- Co2NiRh (No. 51): r²SCAN states at the Fermi level 0.94 per eV per atom
- KNa5AlAs3 (P-1): r²SCAN Debye mean of the sound speeds 2.69 km/s, highest sound speed in any direction 4.86 km/s, lowest sound speed in any direction 1.81 km/s, acoustic impedance of a polycrystal 11.6 MRayl, least lattice thermal conductivity at 300 K by Cahill's model 0.57 W/(m K)
- In3AlN3As (No. 6): PBEsol lowest optical phonon at the zone centre (negative if imaginary) 60.23 cm⁻¹
- YCu2Al3 (No. 191), Zn-on-Al substitution, 1/18 substitution: GAM density of states within about 0.4 eV of the Fermi level 0.258 states/eV per atom
- Cu10ZnAl6 (No. 162): r²SCAN nearest neighbours (Cu–Al) 2.47 Å, nearest neighbours (Cu–Cu) 2.52 Å, nearest neighbours (Zn–Al) 2.65 Å
- tetragonal Sr2NiMoO6: r2SCAN+U highest phonon frequency 819 cm-1, mean phonon frequency 322 cm-1, Debye temperature of the mean phonon frequency 617 K, widest phonon gap 103 cm-1, zero point energy 59.9 meV/atom, isochoric specific heat at 298 K 0.467 J/(g K)
- Nb2C (No. 164): HSE06 density of states within about 0.4 eV of the Fermi level 0.268 states/eV per atom
- La2(SeO4)3 (No. 167): r²SCAN distance to the next valence band 0.00 eV
- K4Fe4(PO4)5 (No. 9): HSE06 sizes of the largest moments within atomic spheres (Fe) 4.00 μB, sizes of the largest moments within atomic spheres (O) 0.10 μB
- FeCrTi2Si2O10 (C2): r2SCAN+U shear modulus 89 GPa, Young's modulus 229 GPa
- Ca4IrAu (No. 15): r²SCAN unscreened plasma energy of free electrons 2.58 eV, least unscreened plasma energy over polarisations 2.29 eV, lowest plasmon 10.71 eV, plasmonic quality −ε1/ε2 at 633 nm 0.52, sunlight absorbed by an opaque piece 42 %, daylight through a 10 nm film 40 %
- Y3ScO6 (No. 148), native O interstitial: r2SCAN, against HSE06's band edges defect's donor level, below the conduction-band bottom 5.32 eV, defect's acceptor level, above the valence-band top 2.43 eV
- KInC2O6 (R-3): r²SCAN theoretical band gap 4.16 eV
- Sc3NiSi2 (No. 62): r²SCAN field gradient Vzz (Ni) 5.92 ×10²¹ V/m², field gradient's asymmetry (Ni) 0.44, quadrupole coupling size (Ni) 23.2 MHz, highest NQR line (Ni) 12.0 MHz
- ScIn3Se6 (R3): M08-SO theoretical smallest direct gap 3.078 eV
- Mg2(BO3)F (No. 62), n-type conduction: HSE06 + SOC highest power factor over relaxation time (300 K) 2.9 ×10¹⁰ W/(m K² s), highest power factor over relaxation time (600 K) 8.1 ×10¹⁰ W/(m K² s), highest power factor over relaxation time (900 K) 15 ×10¹⁰ W/(m K² s)
- Cu3SbTe4 (P-43m): r²SCAN magnetic moment 0.00 μB per atom
- Nb4Mo3Cr(110) surface (No. 123), 6.7 Å slab: r²SCAN largest spin moment on one atom 2.865 μB
- BaCuSn2S4 (No. 63): r²SCAN reflectance (450 nm) 39 %, reflectance (550 nm) 30 %, reflectance (633 nm) 26 %, reflectance (650 nm) 26 %
- Y5Ir4Ag (No. 123), 193Ir Mössbauer spectroscopy: r²SCAN mean isomer shift against Ir metal 1.50 mm/s
- NaMn5Br12 (No. 12): r2SCAN+U+rVV10 shifted to the HSE06 gap theoretical onset above band gap 0.04 eV, onset of direct absorption at 10 per μm 0.59 eV, direct absorption at 589 nm 5.3 per μm, efficiency of an ideal solar cell 0.5 μm thick by direct absorption 15.3 %
- ordered MgTe0.8S0.2 (No. 119): r2SCAN+rVV10 shear modulus 14.0 GPa, Young's modulus 37.7 GPa, Poisson ratio 0.35, density 3.57 g/cm³, hydrostatic bulk modulus 41.6 GPa, universal anisotropy index 1.1
- wurtzite CuI(21-30) surface, terminated by CuI over CuI: r2SCAN+rVV10 theoretical gap at face 1.73 eV
- amorphous Si61Al27B12 oxynitride with 14% N: r2SCAN+rVV10 (remark: a learned potential made the glass) harmonic heat capacity (500 K) 1.00 J/(g K), harmonic heat capacity (600 K) 1.07 J/(g K)
- amorphous Si15Ge12Se73: r2SCAN with HSE06's shift (remark: a learned potential made the glass) refractive index at 1550 nm 2.297
- LaCo4B4(001) surface (No. 86), 7.5 Å slab: LDA work function 3.98 eV
- RbLuZnS3 (No. 63): r2SCAN+rVV10 bulk modulus 36 GPa
- La6RhIr2N (No. 146): r²SCAN mean Bader charge (La) 1.28 e, mean Bader charge (Rh) -1.66 e, mean Bader charge (Ir) -2.11 e, mean Bader charge (N) -1.82 e
- In4Al2NSbAs4 (Pm), +1.5% uniaxial strain along [100]: PBEsol volume 24.9 Å³ per atom
- chalcopyrite CuInSe2 (I-42d), As substituting for Se, 1 in 16: r²SCAN substitution energy 1.06 eV
- MgGeAs2(110)/AlInP2(112) [zincblende (110)], lattice match 2: r2SCAN+rVV10 with HSE06 band edges (remark: not checked against measurements) valence offset (film less substrate) 0.36 eV, conduction offset (film less substrate) -0.32 eV
- LaAu (No. 62): r²SCAN highest mode slope 3.6 cm-1/GPa, highest mode Gruneisen parameter 2.10, least Gruneisen parameter of modes from 50 cm-1 1.0, bulk modulus 71 GPa